Simulation summary

| compound | space group | theory | result |
|---|---|---|---|
| Na5GaGe2 | P21/m | HSE06 + spin-orbit coupling | undoped Seebeck coefficient with scattering by density of states (300 K) -617 μV/K; undoped Seebeck coefficient with scattering by density of states (600 K) -304 μV/K; undoped Seebeck coefficient with scattering by density of states (900 K) -210 μV/K |
| ZrS$_2$ | R$\bar{3}$m | HSE06 + spin-orbit coupling | undoped Seebeck coefficient with scattering by density of states (900 K) -91 μV/K |
| CdSnAsP | I2$_1$2$_1$2$_1$ | HSE06 + spin-orbit coupling | undoped Seebeck coefficient with scattering by density of states (600 K) -617 μV/K; undoped Seebeck coefficient with scattering by density of states (900 K) -398 μV/K |
| BaAu$_2$SnS$_4$ | C222$_1$ | HSE06 + spin-orbit coupling | undoped Seebeck coefficient with scattering by density of states (900 K) -160 μV/K |